Calculated properties

[r2SCAN] trigonal Mg₃HfCo₈ in P3m1, no. 156: calculated band gap = 0.0 eV
[HSE06] FeTa2O6 in P42/mnm: calculated band gap = 2.6 eV
[PBEsol] rhombohedral Zn₈S₃Se₅ in R3m, no. 160: calculated band gap = 1.3 eV
[SCAN] Cs2ZnGe3Se8 in P212121: calculated band gap = 1.7 eV; vs observed: band gap = 2.31 eV (orthorhombic)